Computed values

Compound	Symmetry	Method	Remark	E_f [eV atom⁻¹]	experimental value
Ag3GeS4	Pmn2_1	PET-MAD-S 1.6 (machine-learned potential)	-	-0.25	-
Au2Mg2Y	I4/mmm	GGA-PBEsol	-	-0.62	-
AuGaSe2	P4_2/m	r²SCAN	-	-0.44	-
Cs2MnNiS4	Fddd	r²SCAN+rVV10	-	-1.02	-
CHfNbS	P-6m2	r²SCAN	-	-1.22	-
Cd2HgSeTe3Zn	Pmm2	r²SCAN	-	-0.50	-
Na2O2	P-62m	HSE06+D3	-	-1.20	formation enthalpy = -510.9 kJ/mol (298 K)
CsI4Sb	C2/c	r²SCAN+rVV10	-	-0.83	-
AgAlCd2Te4	I-42m	r²SCAN	-	-0.50	-
RbTe3	C2/m	AM05	doubtful: it includes the strain energy of another functional's geometry	-0.40	-
N2O7W	P2_1	r²SCAN+rVV10	-	-1.04	-
BaCu4S4	I4/m	r²SCAN+rVV10	-	-0.77	-